* ZnMgSe<sub>2</sub> in Pmn2<sub>1</sub>, #31: r2SCAN atomic volume 25.3 Å3/atom
* Ga<sub>2</sub>AlRb<sub>3</sub>O<sub>6</sub> in C2/m, #12: HSE06 formation energy from the elements -1.80 eV/atom
* Pb2Cu(OH)4Cl2 in P4mm: r2SCAN+rVV10 and HSE06 effective e<sub>33</sub> along the optimum direction 0.06 C m⁻², longitudinal piezoelectric d constant maximised over direction 1.0 pC/N, max. shear d coefficient 1.8 pC/N, absolute value of the hydrostatic piezoelectric charge coefficient 1.5 pC/N, maximum longitudinal g coefficient 10.7 mV m/N, largest squared electromechanical coupling coefficient for thickness vibration 0.1 %
* LaSb3O9 in Cmcm: r2SCAN with HSE06 band edges (remark: only lower bounds) n-type pinning energy below the conduction band minimum -0.34 eV
* AgNbO<sub>7</sub>Se<sub>2</sub> in Cmcm, #63, valence-band holes: r2SCAN + SOC (remark: The holes are so heavy that they may hop rather than move in bands, which the calculation assumes) S (600 K, doping 1e+18 cm⁻³) 773 μV/K, S (600 K, doping 1e+19 cm⁻³) 574 μV/K, S (600 K, doping 1e+20 cm⁻³) 376 μV/K, S (600 K, doping 1e+21 cm⁻³) 176 μV/K
* C<sub>14</sub>H<sub>14</sub>N<sub>6</sub>O in Cc, #9: r2SCAN+rVV10 distance to the convex hull 360 meV/atom, energy of cohesion 4.83 eV/atom, theoretical density 1.41 g/cm^3
* IrCuCa<sub>3</sub>O<sub>6</sub> in C2/c, #15, at 600 K: r2SCAN cubic anharmonic force as a percentage of the harmonic force at classical thermal displacements 23, four-phonon percentage of the total scattering rate of heat-carrying phonons 16, percentage of lattice thermal conductivity from wave-like tunnelling 38
* Ni2Mn3O8 in C2/m, (31-1) surface, ending in O over MnO2: r2SCAN+U surface formation energy 1.23 J m⁻²
* AgAu6 in R-3: r2SCAN (remark: elastically unstable) elastic stiffness constant C<sub>15</sub> 22.9 GPa
* LaMnSiN in P4/nmm, -3.6% uniaxial strain along [001]: LDA average DOS within approximately ±0.2 eV of the Fermi level 0.411 states/eV per atom, spin polarisation near the Fermi level 24.27 %, largest local magnetic moment (spin contribution) 1.210 Bohr magnetons, E<sub>MCA</sub> (positive: easy axis, negative: easy plane) 0.040 meV/atom, K<sub>u</sub> 0.442 MJ/m³, local orbital moment on the most magnetic species 0.039 Bohr magnetons
* Mn<sub>2</sub>TlCs<sub>3</sub>I<sub>8</sub> in P-3m1, #164: r2SCAN+U+rVV10 distance to the convex hull 65 meV/atom, theoretical density 4.26 g/cm^3, DFT+SOC formation energy -1.169 eV/atom
* Ag4ZnGa5 in C2/m: r2SCAN unscreened intraband plasma energy 6.78 eV, minimum Drude plasma frequency over polarization directions 5.94 eV, energy of the lowest plasmon mode 10.95 eV, −ε<sub>1</sub>/ε<sub>2</sub> at 633 nm 1.2, solar absorptance α<sub>s</sub> (opaque) 21 %, luminous transmittance of a 10 nm thick film 19 %
* Ti3Mo2Zn in Cmmm: MACE-MPA-0 (machine-learned potential) lowest Γ-point phonon frequency excluding acoustic modes (imaginary reported as negative) 121.9 1/cm
* Au<sub>4</sub>Sc<sub>2</sub>Mg<sub>2</sub>B in I4/mmm, #139: r2SCAN+SOC atomic volume 17.6 Å3/atom
* CaF<sub>2</sub> in Pnma, #62: PBEsol formation energy from the elements -3.91 eV/atom; vs experimental value: CaF2 (fluorite, Fm-3m): formation enthalpy = -1219.6 kJ/mol (298.15 K)
* C<sub>13</sub>H<sub>15</sub>NO<sub>5</sub> in P-1, #2: r2SCAN+rVV10 hole effective mass m<sub>h</sub>* at 2° to the [1−10] axis 5.1 m₀, effective mass of holes at 11° to the ab-plane normal 17 m₀